[r2SCAN+rVV10 with HSE06 band edges] skippenite (Bi₂TeSe₂) (R-3m), tellurium-on-bismuth antisite, under the most favorable growth conditions for the defect: formation energy with Fermi level at valence band top (charge +1) = -0.04 eV, formation energy with Fermi level at valence band top (charge 0) = 0.92 eV, formation energy with Fermi level at valence band top (charge -1) = 1.49 eV
[r2SCAN with HSE06 band edges] delafossite CuGaO₂ (R-3m), nitrogen-for-oxygen substitution, under the most favorable growth conditions for the defect: formation energy with Fermi level at valence band top (charge 0) = 4.04 eV, formation energy with Fermi level at valence band top (charge -1) = 4.24 eV
[r2SCAN+rVV10 with HSE06 band edges] paralaurionite (Pb(OH)Cl), carbon-for-oxygen substitution, under the most favorable growth conditions for the defect: formation energy with Fermi level at valence band top (charge +4) = 0.00 eV, formation energy with Fermi level at valence band top (charge +3) = 1.05 eV, formation energy with Fermi level at valence band top (charge +2) = 2.12 eV, formation energy with Fermi level at valence band top (charge +1) = 3.58 eV, formation energy with Fermi level at valence band top (charge 0) = 5.71 eV, formation energy with Fermi level at valence band top (charge -1) = 7.92 eV
[r2SCAN+rVV10 with HSE06 band edges] Rb2PtCl6 (Fm-3m), Cl vacancy, in the growth that favours it most: formation energy with Fermi level at valence band top (charge +1) = -0.29 eV, formation energy with Fermi level at valence band top (charge 0) = 0.80 eV, formation energy with Fermi level at valence band top (charge -1) = 3.75 eV
[r2SCAN+rVV10 with HSE06 band edges] HgCd₇Te₈ (F-43m), lithium-for-mercury substitution, under the most favorable growth conditions for the defect: formation energy with Fermi level at valence band top (charge +1) = 1.27 eV, formation energy with Fermi level at valence band top (charge 0) = 0.82 eV, formation energy with Fermi level at valence band top (charge -1) = 0.88 eV
[r2SCAN with HSE06 band edges] AuOF (R-3), interstitial hydrogen atom, equilibrated with the crystal's decomposition phases: formation energy with Fermi level at valence band top (charge +1) = -0.74 eV, formation energy with Fermi level at valence band top (charge 0) = 1.00 eV, formation energy with Fermi level at valence band top (charge -1) = 4.47 eV
[r2SCAN with HSE06 band edges] Cu₂SiS₃ (Cmc2₁), phosphorus-for-silicon substitution, under the most favorable growth conditions for the defect: formation energy with Fermi level at valence band top (charge +1) = 1.43 eV, formation energy with Fermi level at valence band top (charge 0) = 2.20 eV, formation energy with Fermi level at valence band top (charge -1) = 3.07 eV
[r2SCAN+rVV10 with HSE06 band edges] LaBi₃Te₆ (P2₁/m), magnesium-for-lanthanum substitution, under the most favorable growth conditions for the defect: formation energy with Fermi level at valence band top (charge +1) = 0.95 eV, formation energy with Fermi level at valence band top (charge -1) = 1.31 eV
[r2SCAN with HSE06 band edges] γ-orthorhombic B, interstitial hydrogen atom, under the most favorable growth conditions for the defect: formation energy with Fermi level at valence band top (charge +1) = 0.71 eV, formation energy with Fermi level at valence band top (charge 0) = 2.88 eV, formation energy with Fermi level at valence band top (charge -1) = 5.06 eV
[r2SCAN+rVV10 with HSE06 band edges] C₄H₂Cl₂N₄O₂ (C2/c), carbon monovacancy, 8f site at (0.11, 0.43, 0.12), in equilibrium with the host's decomposition products: formation energy with Fermi level at valence band top (charge +1) = 0.14 eV, formation energy with Fermi level at valence band top (charge 0) = 0.90 eV, formation energy with Fermi level at valence band top (charge -1) = 4.16 eV, formation energy with Fermi level at valence band top (charge -2) = 7.54 eV
[r2SCAN with HSE06 band edges] zinc-blende GeSi, oxygen-for-germanium substitution, under the most favorable growth conditions for the defect: formation energy with Fermi level at valence band top (charge 0) = 3.82 eV, formation energy with Fermi level at valence band top (charge -2) = 5.35 eV, formation energy with Fermi level at valence band top (charge -3) = 6.78 eV, formation energy with Fermi level at valence band top (charge -4) = 8.28 eV
[r2SCAN with HSE06 band edges] rutile TiO₂, iron-for-titanium substitution, under the most favorable growth conditions for the defect (remark: further charges may be stable): formation energy with Fermi level at valence band top (charge +3) = 0.14 eV, formation energy with Fermi level at valence band top (charge +1) = 0.06 eV, formation energy with Fermi level at valence band top (charge 0) = 1.04 eV, formation energy with Fermi level at valence band top (charge -1) = 2.16 eV, formation energy with Fermi level at valence band top (charge -2) = 4.71 eV
[r2SCAN+rVV10 with HSE06 band edges] HgBeTe2 (I-42d), I on Te's site, in the growth that favours it most: formation energy with Fermi level at valence band top (charge +1) = 0.23 eV, formation energy with Fermi level at valence band top (charge -1) = 3.68 eV
[r2SCAN with HSE06 band edges] topaz-type Al₂GeO₄F₂, fluorine-on-oxygen antisite, 4c site at fractional coordinates (0.03, 0.25, 0.28), growth optimized for forming this defect: formation energy with Fermi level at valence band top (charge +1) = -2.35 eV, formation energy with Fermi level at valence band top (charge 0) = 2.53 eV, formation energy with Fermi level at valence band top (charge -1) = 7.74 eV
[r2SCAN with HSE06 band edges] MgCdO2 (R-3m), Cd vacancy, in the growth that favours it most: formation energy with Fermi level at valence band top (charge +2) = 2.55 eV, formation energy with Fermi level at valence band top (charge +1) = 3.73 eV, formation energy with Fermi level at valence band top (charge 0) = 3.96 eV, formation energy with Fermi level at valence band top (charge -1) = 4.12 eV, formation energy with Fermi level at valence band top (charge -2) = 5.08 eV
[r2SCAN with HSE06 band edges] CdZnS₂ (Pna2₁), cadmium monovacancy, under the most favorable growth conditions for the defect (remark: further charges may be stable): formation energy with Fermi level at valence band top (charge +4) = 1.35 eV, formation energy with Fermi level at valence band top (charge +2) = 1.17 eV, formation energy with Fermi level at valence band top (charge +1) = 2.07 eV, formation energy with Fermi level at valence band top (charge 0) = 2.59 eV, formation energy with Fermi level at valence band top (charge -1) = 3.27 eV, formation energy with Fermi level at valence band top (charge -2) = 4.47 eV
[r2SCAN with HSE06 band edges] Na₂Li(NH₂)₃ (P4₂/m), magnesium-for-sodium substitution, 2f site at (0.5, 0.5, 0.25), in equilibrium with the decomposition phases: formation energy with Fermi level at valence band top (charge +1) = -2.68 eV, formation energy with Fermi level at valence band top (charge 0) = 1.28 eV
[r2SCAN with HSE06 band edges] Ruddlesden–Popper Ba₃Zr₂O₇, chlorine-for-oxygen substitution, 4e site at (0, 0, 0.31), most favorable growth conditions for the defect (remark: further charges may be stable): formation energy with Fermi level at valence band top (charge +1) = -2.46 eV
[r2SCAN with HSE06 band edges] Cu₃GaAl₂Se₆ (C2), magnesium-for-gallium substitution, under the most favorable growth conditions for the defect: formation energy with Fermi level at valence band top (charge 0) = 0.88 eV, formation energy with Fermi level at valence band top (charge -1) = 0.96 eV
[r2SCAN with HSE06 band edges] Zr₃O₃N₂ (Cm), zirconium monovacancy, 2a site (0, 0, 0), most favorable growth conditions for the defect: formation energy with Fermi level at valence band top (charge +2) = 5.07 eV, formation energy with Fermi level at valence band top (charge +1) = 5.93 eV, formation energy with Fermi level at valence band top (charge -1) = 10.32 eV, formation energy with Fermi level at valence band top (charge -3) = 13.15 eV, formation energy with Fermi level at valence band top (charge -4) = 14.54 eV
[r2SCAN with HSE06 band edges] Al₄CO₄ (Cmc2₁), carbon-on-oxygen antisite, 4a site (0, 0.2, 0.84), most favorable growth conditions for the defect: formation energy with Fermi level at valence band top (charge +4) = -0.49 eV, formation energy with Fermi level at valence band top (charge +3) = -0.02 eV, formation energy with Fermi level at valence band top (charge +1) = 2.16 eV, formation energy with Fermi level at valence band top (charge 0) = 4.08 eV, formation energy with Fermi level at valence band top (charge -1) = 6.44 eV, formation energy with Fermi level at valence band top (charge -2) = 11.01 eV
[r2SCAN with HSE06 band edges] double perovskite Ba₂InNbO₆, fluorine-for-oxygen substitution, under the most favorable growth conditions for the defect (remark: further charges may be stable): formation energy with Fermi level at valence band top (charge +1) = -2.50 eV, formation energy with Fermi level at valence band top (charge 0) = 1.66 eV
[r2SCAN with HSE06 band edges] Cu2BeSiSe4 (I-42m), Li on Be's site, in the growth that favours it most: formation energy with Fermi level at valence band top (charge 0) = 0.38 eV, formation energy with Fermi level at valence band top (charge -1) = 0.46 eV
[r2SCAN with HSE06 band edges] orthorhombic CdP₂, selenium-for-phosphorus substitution, 4a site (0.01, 0.73, 0.15), most favorable growth conditions for the defect (remark: further charges may be stable): formation energy with Fermi level at valence band top (charge +1) = 0.44 eV, formation energy with Fermi level at valence band top (charge 0) = 1.89 eV, formation energy with Fermi level at valence band top (charge -1) = 3.33 eV